DFT results

r²SCAN run on Sr3NiRu2O9 (C2/c) finished: density = 6.14 g/cm³, energy above the convex hull of competing phases = -49 meV atom⁻¹, cohesive energy = 5.30 eV per atom